{"formula": "PrDyYb2S6", "sg": "P21/m", "xc": "r2SCAN+rVV10", "volume [Å³ per atom]": 23}
{"formula": "AsBiCs₄Cu₂", "sg": "#38", "xc": "r2SCAN+rVV10", "volume [Å³ per atom]": 37}
{"formula": "Bi₂InO₆Sr", "sg": "#146", "xc": "r2SCAN", "volume [Å³ per atom]": 16}
{"formula": "BeBi₂Sn", "sg": "#122", "xc": "r2SCAN+rVV10", "volume [Å³ per atom]": 30}